Computed values

According to PET-OMat-S (machine-learned potential), trigonal Pd₂SbTe₃ [No. 164] has a cell volume V (Z = 2) of 300.8 Å³ and a volume per atom of 25.07 Å³.